DFT results

## BaSnGe (P21/c)
r²SCAN results
total magnetic moment per atom: 0.00 μ_B/atom

## SbP3 (R3)
MACE-MPA-0 (machine-learned potential) results
volume per atom: 22.7 Å³/atom

## Ba2YMgSb3 (P63/mmc), temperature: 600, bands: hse06, carriers: electrons, doping: 19
strained cells' stresses (r2SCAN) results
P-wave modulus (AMSET input): 64 GPa

## TaCsH2Cl8 (P-1, #2)
r2SCAN+rVV10 results
electron DOS effective mass: 4.8 mₑ
effective DOS Nc (T = 300 K): 2.6e+20 per cm³
gap to the next-higher conduction band: 0.09 eV
effective mass (holes): 5.6 mₑ
DOS effective mass m*_DOS (holes): 6.9 mₑ
effective density of states in the valence band at 300 K: 4.6e+20 per cm³

## Cu2CdGeSeS3 (Cm)
r²SCAN results
elastic constant C44: 38.7 GPa
elastic constant C55: 38.2 GPa
elastic constant C66: 17.3 GPa
elastic constant C15: -0.9 GPa
elastic constant C25: 0.5 GPa
elastic constant C35: -0.3 GPa

## L12 Pd3Pu
r²SCAN results
imaginary part of the dielectric constant due to interband transitions at 3 eV: 25
imaginary part of the dielectric constant due to interband transitions at 5 eV: 13

## η-manganese(II) nitride (I4/mmm, #139)
r²SCAN results
one-dimensional rms displacement of Mn atoms at 298 K: 0.070 Å
one-dimensional rms displacement of N atoms at 298 K: 0.070 Å

## Al2ZnGeN4 (I-42m, #121)
optPBE-vdW results
Voigt–Reuss–Hill shear modulus: 107.9 GPa
E_Hill: 269.3 GPa
elastic constant C11: 264.8 GPa
elastic constant C12: 132.6 GPa
elastic constant C13: 137.8 GPa

## CaPd2Zn3 (Cmcm)
r²SCAN results
principal EFG component Vzz at the Ca site: -2.53 ×10²¹ V/m²
(Vxx − Vyy)/Vzz at the Ca site: 0.19
magnitude of e²qQ/h at the Ca site: 2.50 MHz
highest NQR transition frequency for Ca: 0.534 MHz
principal EFG component Vzz at the Pd site: -9.31 ×10²¹ V/m²
(Vxx − Vyy)/Vzz at the Pd site: 0.24

## AlCuPd2 (P4/mmm, #123)
r²SCAN results
density of states at the Fermi energy: 0.29 per eV per atom

## Sn3GeO5 (P21, #4)
r²SCAN results
mean Bader basin volume V_Bader of Sn: 22.6 Å³
mean Bader basin volume V_Bader of Ge: 8.2 Å³
mean Bader basin volume V_Bader of O: 14.5 Å³

## Fe2CuS4 (R3m, #160)
r²SCAN results
modulus of rigidity: 53.3 GPa
Young's modulus (Y): 137 GPa
Poisson ratio (ν): 0.29
mass density: 4.63 g/cc
bulk modulus (K): 107 GPa
elastic anisotropy (universal index): 0.06